Calculated properties

[PET-OMAD-S (machine-learned potential)] trigonal ordered Si0.5Ge0.25Sn0.25 [P3m1, #156]: conventional cell volume = 95.92 Å³, number of atoms in the cell = 4
[rigid-ion Morse (force field)] GeSi3O8 [Pmmm]: conventional cell volume = 103.4 Å³, number of formula units Z = 1
[DFT-r2SCAN] orthorhombic RuMo5V6 [Immm, #71]: conventional cell volume = 338.6 Å³, number of formula units Z = 2, volume per atom = 14.11 Å³
[r2SCAN+D4] orthorhombic Bi2O2S [Pnma, #62]: conventional cell volume (Z = 4) = 354.0 Å³